Computed values

r2SCAN meta-GGA gives Pd5CuP (palladium copper phosphide) in P4/mmm a small-sphere absorption in water over the 400–700 nm range of 17 μm²/μm³ and a small-sphere absorption in water over the 700–1350 nm range of 4.9 μm²/μm³.

r2SCAN meta-GGA predicts that BaAg3Ga intermetallic in Fmm2 has a small-sphere absorption in water over the 400–700 nm range of 27 μm²/μm³ and a small-sphere absorption in water over the 700–1350 nm range of 5.0 μm²/μm³.

r2SCAN meta-GGA predicts that La2Zn4Ga3Ge in P-4m2 has a small-sphere absorption in water over the 400–700 nm range of 12 μm²/μm³ and a small-sphere absorption in water over the 700–1350 nm range of 5.3 μm²/μm³.

r2SCAN meta-GGA predicts that SrY2Si6 (strontium yttrium silicide) in P6/mmm has a small-sphere absorption in water over the 400–700 nm range of 18 μm²/μm³ and a small-sphere absorption in water over the 700–1350 nm range of 3.5 μm²/μm³.

r2SCAN meta-GGA gives YMg3Cu2 intermetallic in P63/mmc a small-sphere absorption in water over the 400–700 nm range of 20 μm²/μm³ and a small-sphere absorption in water over the 700–1350 nm range of 3.8 μm²/μm³.

r2SCAN meta-GGA predicts that Sc5AsS5 in C2/m has a small-sphere absorption in water over the 400–700 nm range of 6.6 μm²/μm³ and a small-sphere absorption in water over the 700–1350 nm range of 22 μm²/μm³.

r2SCAN meta-GGA predicts that La2Pd3PtSi4 (lanthanum palladium platinum silicide) in P-4m2 has a small-sphere absorption in water over the 400–700 nm range of 23 μm²/μm³ and a small-sphere absorption in water over the 700–1350 nm range of 7.1 μm²/μm³.

r2SCAN meta-GGA predicts that Ca2MgAu4Sn3 intermetallic in P-4m2 has a small-sphere absorption in water over the 400–700 nm range of 19 μm²/μm³ and a small-sphere absorption in water over the 700–1350 nm range of 7.3 μm²/μm³.

r2SCAN meta-GGA predicts that LaZnAl3 intermetallic in I-4m2 has a small-sphere absorption in water over the 400–700 nm range of 10 μm²/μm³ and a small-sphere absorption in water over the 700–1350 nm range of 4.2 μm²/μm³.

r2SCAN meta-GGA predicts that Y2Rh4AlGe3 (yttrium rhodium aluminum germanide) in P-4m2 has a small-sphere absorption in water over the 400–700 nm range of 20 μm²/μm³ and a small-sphere absorption in water over the 700–1350 nm range of 6.2 μm²/μm³.

r2SCAN meta-GGA gives MgNi3As2 (magnesium nickel arsenide) in C2/m a small-sphere absorption in water over the 400–700 nm range of 19 μm²/μm³ and a small-sphere absorption in water over the 700–1350 nm range of 6.1 μm²/μm³.

r2SCAN meta-GGA gives Mg3TaPd12 intermetallic in P4/mmm a small-sphere absorption in water over the 400–700 nm range of 14 μm²/μm³ and a small-sphere absorption in water over the 700–1350 nm range of 4.7 μm²/μm³.

r2SCAN meta-GGA gives ScZr4Zn intermetallic in P4/mmm a small-sphere absorption in water over the 400–700 nm range of 15 μm²/μm³ and a small-sphere absorption in water over the 700–1350 nm range of 5.3 μm²/μm³.

r2SCAN meta-GGA gives Ta2NbPt intermetallic in P42/mmc a small-sphere absorption in water over the 400–700 nm range of 9.5 μm²/μm³ and a small-sphere absorption in water over the 700–1350 nm range of 3.3 μm²/μm³.

r2SCAN meta-GGA predicts that Y4Pt3Ag intermetallic in Pm has a small-sphere absorption in water over the 400–700 nm range of 20 μm²/μm³ and a small-sphere absorption in water over the 700–1350 nm range of 7.0 μm²/μm³.

r2SCAN meta-GGA predicts that Y4SiCBi in Cmcm has a small-sphere absorption in water over the 400–700 nm range of 14 μm²/μm³ and a small-sphere absorption in water over the 700–1350 nm range of 7.7 μm²/μm³.

r2SCAN meta-GGA gives Sr2Au4GaAl3 intermetallic in P-4m2 a small-sphere absorption in water over the 400–700 nm range of 24 μm²/μm³ and a small-sphere absorption in water over the 700–1350 nm range of 4.0 μm²/μm³.

r2SCAN meta-GGA predicts that MgIr3B2 (magnesium iridium boride) in P6/mmm has a small-sphere absorption in water over the 400–700 nm range of 12 μm²/μm³ and a small-sphere absorption in water over the 700–1350 nm range of 8.5 μm²/μm³.

r2SCAN meta-GGA predicts that FeCo2Ni in Cmme has a small-sphere absorption in water over the 400–700 nm range of 13 μm²/μm³ and a small-sphere absorption in water over the 700–1350 nm range of 4.4 μm²/μm³.

r2SCAN+rVV10 predicts that Sr4AuBi2 intermetallic in R-3m has a small-sphere absorption in water over the 400–700 nm range of 10 μm²/μm³ and a small-sphere absorption in water over the 700–1350 nm range of 7.0 μm²/μm³.

r2SCAN meta-GGA predicts that Pd8Ga2S in C2/m has a small-sphere absorption in water over the 400–700 nm range of 16 μm²/μm³ and a small-sphere absorption in water over the 700–1350 nm range of 5.8 μm²/μm³.

r2SCAN meta-GGA predicts that LaNiCuAl2 in P4/nmm has a small-sphere absorption in water over the 400–700 nm range of 22 μm²/μm³ and a small-sphere absorption in water over the 700–1350 nm range of 5.5 μm²/μm³.

r2SCAN meta-GGA gives Li4RhH6 (lithium rhodium hydride) in R-3c a small-sphere absorption in water over the 400–700 nm range of 30 μm²/μm³ and a small-sphere absorption in water over the 700–1350 nm range of 19 μm²/μm³.

r2SCAN meta-GGA predicts that ZrCo2B2 (zirconium cobalt boride) in P21/m has a small-sphere absorption in water over the 400–700 nm range of 14 μm²/μm³ and a small-sphere absorption in water over the 700–1350 nm range of 4.3 μm²/μm³.

r2SCAN meta-GGA gives SrAuSn in C2/m a small-sphere absorption in water over the 400–700 nm range of 17 μm²/μm³ and a small-sphere absorption in water over the 700–1350 nm range of 5.6 μm²/μm³.

r2SCAN meta-GGA predicts that La3Cu2Ge3 (lanthanum copper germanide) in Cmcm has a small-sphere absorption in water over the 400–700 nm range of 15 μm²/μm³ and a small-sphere absorption in water over the 700–1350 nm range of 5.2 μm²/μm³.

r2SCAN meta-GGA gives MgAu5Sb in P4/mmm a small-sphere absorption in water over the 400–700 nm range of 20 μm²/μm³ and a small-sphere absorption in water over the 700–1350 nm range of 2.1 μm²/μm³.

r2SCAN meta-GGA gives Heusler MnCo2Sb a small-sphere absorption in water over the 400–700 nm range of 6.4 μm²/μm³ and a small-sphere absorption in water over the 700–1350 nm range of 10 μm²/μm³.

r2SCAN+rVV10 gives Yb2EuSbBr3 in P4/mmm a small-sphere absorption in water over the 400–700 nm range of 9.5 μm²/μm³ and a small-sphere absorption in water over the 700–1350 nm range of 5.2 μm²/μm³.

r2SCAN meta-GGA gives UPd2Ge2 (uranium palladium germanide) in I4/mmm a small-sphere absorption in water over the 400–700 nm range of 20 μm²/μm³ and a small-sphere absorption in water over the 700–1350 nm range of 7.0 μm²/μm³.

r2SCAN meta-GGA gives Ti2IrN (titanium iridium nitride) in R-3m a small-sphere absorption in water over the 400–700 nm range of 13 μm²/μm³ and a small-sphere absorption in water over the 700–1350 nm range of 3.9 μm²/μm³.

r2SCAN meta-GGA predicts that Y5MgIn4 intermetallic in P4/mmm has a small-sphere absorption in water over the 400–700 nm range of 15 μm²/μm³ and a small-sphere absorption in water over the 700–1350 nm range of 3.6 μm²/μm³.